{"compound": "V2GaC", "space_group": "P63/mmc", "method": "DFT-r2SCAN", "relative change in cell parameter a (%) for a relative volume change of 1%": 0.35, "percent c-axis strain at 1% volumetric strain": 0.29}
{"compound": "octalithium stannate (Li₈SnO₆)", "space_group": "R-3", "method": "DFT-r2SCAN", "relative change in cell parameter a (%) for a relative volume change of 1%": 0.33, "percent c-axis strain at 1% volumetric strain": 0.33}
{"compound": "beta-SeO2", "space_group": "Pmc21", "method": "r2SCAN+rVV10", "relative change in cell parameter a (%) for a relative volume change of 1%": 0.13, "percentage b-axis strain at 1% volumetric strain": 0.16, "percent c-axis strain at 1% volumetric strain": 0.71}
{"compound": "dibarium silicide (Ba₂Si)", "space_group": "Pnma", "method": "DFT-r2SCAN", "relative change in cell parameter a (%) for a relative volume change of 1%": 0.44, "percentage b-axis strain at 1% volumetric strain": 0.32, "percent c-axis strain at 1% volumetric strain": 0.24}